Simulation summary

crystal  space group  theory  result
C17H14ClN3O4  C2/c  r2SCAN+rVV10  Vzz(Cl) -0.157 ×10²¹ V/m²; ηQ(Cl) 0.81; absolute value of eQV_zz/h at the chlorine nucleus 0.310 MHz; highest ν_NQR(Cl) 0.171 MHz
Mg5Zn2Ga5  C2/m  r2SCAN  Vzz(Zn) 4.98 ×10²¹ V/m²; ηQ(Zn) 0.23; absolute value of eQV_zz/h at the zinc nucleus 14.7 MHz; highest ν_NQR(Zn) 4.36 MHz
La2Ir4AsP3  P-4m2  r2SCAN  Vzz(La) 1.32 ×10²¹ V/m²; ηQ(La) 0.00; absolute value of eQV_zz/h at the lanthanum nucleus 6.55 MHz; highest ν_NQR(La) 1.40 MHz; Vzz(As) -6.57 ×10²¹ V/m²; ηQ(As) 0.00
Ca2InGe2  P4/mbm  r2SCAN  Vzz(Ca) 1.24 ×10²¹ V/m²; ηQ(Ca) 0.59; absolute value of eQV_zz/h at the calcium nucleus 1.23 MHz; highest ν_NQR(Ca) 0.253 MHz; Vzz(In) -5.81 ×10²¹ V/m²; ηQ(In) 0.00